First-principles data

Calculations on holes in AgTaF6 (silver hexafluorotantalate) (R-3) with HSE06+SOC (remark: The holes are so heavy that they may hop rather than move in bands, which the calculation assumes) yield an absolute Seebeck coefficient S(T = 300 K) at doping level N = 1e+18 cm⁻³ of 844 μV/K, an absolute Seebeck coefficient S(T = 300 K) at doping level N = 1e+19 cm⁻³ of 646 μV/K, an absolute Seebeck coefficient S(T = 300 K) at doping level N = 1e+20 cm⁻³ of 448 μV/K and an absolute Seebeck coefficient S(T = 300 K) at doping level N = 1e+21 cm⁻³ of 249 μV/K.
Calculations on conduction-band electrons in antifluorite dilithium telluride with r²SCAN+SOC yield an absolute Seebeck coefficient S(T = 300 K) at doping level N = 1e+18 cm⁻³ of -460 μV/K, an absolute Seebeck coefficient S(T = 300 K) at doping level N = 1e+19 cm⁻³ of -266 μV/K, an absolute Seebeck coefficient S(T = 300 K) at doping level N = 1e+20 cm⁻³ of -100 μV/K and an absolute Seebeck coefficient S(T = 300 K) at doping level N = 1e+21 cm⁻³ of -24 μV/K.
Calculations on holes in zinc-blende cadmium monoxide with r²SCAN+SOC (remark: The undoped crystal's own electrons and holes change the coefficient by 10 μV/K or more up to 10¹⁹ per cm³ at 300 K, up to 10²⁰ at 600 K and up to 10²⁰ at 900 K, and the second set's often at heavier doping and lower temperature too. Those values, of which some even have their sign reversed, hang on the gap, and on giving electrons and holes the same relaxation time. r2SCAN usually makes a gap too narrow. HSE06 gives these bands a gap of 0.97 eV) yield an absolute Seebeck coefficient S(T = 300 K) at doping level N = 1e+18 cm⁻³ of -71 μV/K, an absolute Seebeck coefficient S(T = 300 K) at doping level N = 1e+19 cm⁻³ of 154 μV/K, an absolute Seebeck coefficient S(T = 300 K) at doping level N = 1e+20 cm⁻³ of 265 μV/K and an absolute Seebeck coefficient S(T = 300 K) at doping level N = 1e+21 cm⁻³ of 110 μV/K.
Calculations on conduction-band electrons in Mg3(AsO4)2 (trimagnesium diarsenate) (P21/c) with r²SCAN+SOC yield an absolute Seebeck coefficient S(T = 300 K) at doping level N = 1e+18 cm⁻³ of -394 μV/K, an absolute Seebeck coefficient S(T = 300 K) at doping level N = 1e+19 cm⁻³ of -204 μV/K and an absolute Seebeck coefficient S(T = 300 K) at doping level N = 1e+20 cm⁻³ of -64 μV/K.
With HSE06+SOC, we obtain for holes in Li2SrTa2O7 (I4/mmm) an absolute Seebeck coefficient S(T = 300 K) at doping level N = 1e+18 cm⁻³ of 640 μV/K, an absolute Seebeck coefficient S(T = 300 K) at doping level N = 1e+19 cm⁻³ of 443 μV/K, an absolute Seebeck coefficient S(T = 300 K) at doping level N = 1e+20 cm⁻³ of 256 μV/K and an absolute Seebeck coefficient S(T = 300 K) at doping level N = 1e+21 cm⁻³ of 129 μV/K.
Calculations on conduction-band electrons in SrAl2O4 (strontium monoaluminate) (Ama2) with r²SCAN+SOC yield an absolute Seebeck coefficient S(T = 300 K) at doping level N = 1e+18 cm⁻³ of -393 μV/K, an absolute Seebeck coefficient S(T = 300 K) at doping level N = 1e+19 cm⁻³ of -203 μV/K and an absolute Seebeck coefficient S(T = 300 K) at doping level N = 1e+20 cm⁻³ of -64 μV/K.
Calculations on conduction-band electrons in inverse spinel magnesium indate (Imma) with HSE06+SOC yield an absolute Seebeck coefficient S(T = 300 K) at doping level N = 1e+18 cm⁻³ of -321 μV/K, an absolute Seebeck coefficient S(T = 300 K) at doping level N = 1e+19 cm⁻³ of -142 μV/K and an absolute Seebeck coefficient S(T = 300 K) at doping level N = 1e+20 cm⁻³ of -38 μV/K.
Calculations on holes in Li8PbO6 (octalithium plumbate) (R-3) with r²SCAN+SOC yield an absolute Seebeck coefficient S(T = 300 K) at doping level N = 1e+18 cm⁻³ of 773 μV/K, an absolute Seebeck coefficient S(T = 300 K) at doping level N = 1e+19 cm⁻³ of 575 μV/K, an absolute Seebeck coefficient S(T = 300 K) at doping level N = 1e+20 cm⁻³ of 378 μV/K and an absolute Seebeck coefficient S(T = 300 K) at doping level N = 1e+21 cm⁻³ of 191 μV/K.
Calculations on conduction-band electrons in SrB6 (strontium boride) (Pm-3m) with HSE06+SOC yield an absolute Seebeck coefficient S(T = 300 K) at doping level N = 1e+18 cm⁻³ of -419 μV/K, an absolute Seebeck coefficient S(T = 300 K) at doping level N = 1e+19 cm⁻³ of -227 μV/K and an absolute Seebeck coefficient S(T = 300 K) at doping level N = 1e+20 cm⁻³ of -76 μV/K.
With HSE06+SOC, we obtain for conduction-band electrons in LiInSi2O6 (C2/c) an absolute Seebeck coefficient S(T = 300 K) at doping level N = 1e+18 cm⁻³ of -395 μV/K, an absolute Seebeck coefficient S(T = 300 K) at doping level N = 1e+19 cm⁻³ of -205 μV/K and an absolute Seebeck coefficient S(T = 300 K) at doping level N = 1e+20 cm⁻³ of -65 μV/K.
Calculations on holes in Al2GeO4 (Ama2) with HSE06+SOC yield an absolute Seebeck coefficient S(T = 300 K) at doping level N = 1e+18 cm⁻³ of 697 μV/K, an absolute Seebeck coefficient S(T = 300 K) at doping level N = 1e+19 cm⁻³ of 499 μV/K, an absolute Seebeck coefficient S(T = 300 K) at doping level N = 1e+20 cm⁻³ of 303 μV/K and an absolute Seebeck coefficient S(T = 300 K) at doping level N = 1e+21 cm⁻³ of 122 μV/K.
With HSE06+SOC, we obtain for holes in Sr3TiO5 (I4/mcm) an absolute Seebeck coefficient S(T = 300 K) at doping level N = 1e+18 cm⁻³ of 763 μV/K, an absolute Seebeck coefficient S(T = 300 K) at doping level N = 1e+19 cm⁻³ of 565 μV/K, an absolute Seebeck coefficient S(T = 300 K) at doping level N = 1e+20 cm⁻³ of 366 μV/K and an absolute Seebeck coefficient S(T = 300 K) at doping level N = 1e+21 cm⁻³ of 171 μV/K.